Calculated properties

Compound & Symmetry & Case & Functional & Remark & Result \\
\hline
TaRhCuGa & F-43m & (110) surface, 8.6 Å film & optB88-vdW & doubtful: it includes the strain energy of another functional's geometry & surface energy 1.82 J m-2 \\
Fr$_{2}$MgFe(CN)$_{6}$ & Fm$\bar{3}$m, No. 225 & - & DFT (r2SCAN) & - & r2SCAN E$_{g}$ w/o SOC 4.63 eV \\
KY$_{2}$CuS$_{4}$ & Cmcm, No. 63 & at 300 kelvin & DFT (r2SCAN) & - & lattice thermal conductivity along the a axis 4.5 W m⁻¹ K⁻¹; lattice thermal conductivity along [010] 2.4 W m⁻¹ K⁻¹; phonon thermal conductivity parallel to c 2.7 W m⁻¹ K⁻¹ \\
Cs$_{2}$NaCrF$_{6}$ & R$\bar{3}$m, No. 166 & - & r²SCAN+U & - & electric field gradient (EFG) V$_{zz}$ at sodium nuclei -0.012 ×10²¹ V/m²; (V$_{xx}$ − V$_{yy}$)/V$_{zz}$ at the Na site 0.00; Na quadrupolar coupling constant C$_{Q}$ (absolute value) 0.029 MHz; highest Na NQR frequency 0.015 MHz \\
Zr$_{3}$Ni$_{3}$Sb$_{4}$ & I$\bar{4}$3d, No. 220 & holes & HSE06+SOC & - & absolute Seebeck coefficient S(T = 600 K) at doping level N = 1e+18 cm⁻³ 179 μV/K; absolute Seebeck coefficient S(T = 600 K) at doping level N = 1e+19 cm⁻³ 502 μV/K; absolute Seebeck coefficient S(T = 600 K) at doping level N = 1e+20 cm⁻³ 320 μV/K; absolute Seebeck coefficient S(T = 600 K) at doping level N = 1e+21 cm⁻³ 138 μV/K \\
TlNi$_{8}$B$_{15}$O$_{32}$ & P1, No. 1 & - & r²SCAN+U & - & net spin moment 0.00 μB/atom \\
YScTeO6 & P-31c & at 300 K & DFT (r2SCAN) & - & median free path of the heat carriers 55 nm; median v$_{g}$ (heat carriers) 3.3 km/s; median relaxation time τ of the heat carriers 14 ps \\
Ba$_{3}$Nb$_{16}$O$_{23}$ & Cmmm, No. 65 & - & DFT (r2SCAN) & - & Ba 5p orbital occupancy per atom 5.9; barium 5p band centre (filled states only, Fermi level at zero) -13.53 eV; Nb 4d orbital occupancy per atom 3.4; niobium 4d band centre (filled states only, Fermi level at zero) -3.62 eV; O 2p orbital occupancy per atom 4.9; oxygen 2p band centre (filled states only, Fermi level at zero) -5.79 eV \\
(21$\bar{3}$0)-oriented gamma-manganous sulfide surface & - & terminated by MnS over MnS & DFT (r2SCAN) & - & occupied surface-state level above the bulk VBM 0.27 eV; scalar surface stress ½ Tr f (positive if tensile) 0.1 N/m \\
amorphous Hf80Sr11Si9 oxynitride with 17% N & - & - & r²SCAN with HSE06's shift & a learned potential made the glass & theoretical E$_{g}$ (Tauc) 4.182 eV; refractive index (633 nm) 2.094 \\
Nb$_{4}$FeC$_{2}$ & Cmcm, No. 63 & - & DFT (r2SCAN) & - & avg. Bader vol. (Nb) 13.7 Å^3; avg. Bader vol. (Fe) 16.7 Å^3; avg. Bader vol. (C) 11.7 Å^3 \\
Ba$_{2}$SnTe$_{3}$ & C2/c, No. 15 & - & r²SCAN+SOC & - & intrinsic conductivity per unit relaxation time (σ/τ) along the best-conducting principal axis at T = 900 K 0.00059 ×10¹⁸ per Ω m s; electrical conductivity divided by relaxation time (undoped, second-best conducting axis, 900 K) 9.8e-05 ×10¹⁸ per Ω m s; undoped conductivity-to-relaxation-time ratio in the third most conductive principal direction at 900 K 6.1e-05 ×10¹⁸ per Ω m s \\
c-boron nitride & - & substitutional Be on the B site neighboring substitutional C on the N site (Be$_\text{B}$–C$_\text{N}$) & hybrid DFT (HSE06) & - & (0/-) CTL above the VBM 1.45 eV; (0/-) CTL below the CBM 4.35 eV; (-/2-) CTL above the VBM 3.27 eV; (-/2-) CTL below the CBM 2.53 eV \\
CsP & P2$_{1}$2$_{1}$2$_{1}$, No. 19 & - & r²SCAN+rVV10 & - & convex hull distance ΔE$_{hull}$ 15 meV per atom; E$_{coh}$ 2.74 eV atom⁻¹; volumetric mass density 4.00 g/cm³ \\
magnesium fluosilicate & P$\bar{3}$1c, No. 163 & - & DFT (r2SCAN) & - & convex hull distance ΔE$_{hull}$ 21 meV per atom; E$_{coh}$ 5.05 eV atom⁻¹; volumetric mass density 3.25 g/cm³ \\
SrNiRhAs$_{2}$ & I$\bar{4}$m2, No. 119 & - & DFT (r2SCAN) & - & imaginary part of the interband dielectric function at 3 eV 8.1; imaginary part of the interband dielectric function at 5 eV 6.6 \\